Computed values

We ran DFT-PBEsol on La3YIn4S12 [Pm] and found that its unit cell volume (Z = 1) is 448.6 Å³. We ran GFN1-xTB (tight binding) on GeSi5 [P31m] and found that its conventional cell volume is 268.6 Å³ and its number of formula units Z is 2. When La2ZnHg5Si2 [Amm2] is calculated with r2SCAN+SOC, the conventional cell volume (20 atoms) is 449.6 Å³ and the volume per atom is 22.48 Å³. When SrPbSe2 [R-3m] is calculated with PET-MAD-S 1.6 (machine-learned potential), the unit-cell volume (hexagonal axes) is 363.2 Å³ and the number of atoms in the cell is 12. We ran DFT (LDA) on Pb3Si3CGe5 [P3m1] and found that its volume of the conventional unit cell (12 atoms) is 279.4 Å³. We ran r2SCAN+rVV10 on RbTl2LaI6 [R3] and found that its conventional cell volume (hexagonal axes, 30 atoms) is 1451 Å³. We ran DFT-r2SCAN on PdSnP [P21/c] and found that its unit cell volume is 231.4 Å³ and its number of atoms in the cell is 12. We ran DFT-r2SCAN on Co2RhSn [F-43m] and found that its cell volume is 223.7 Å³ and its number of formula units Z is 4.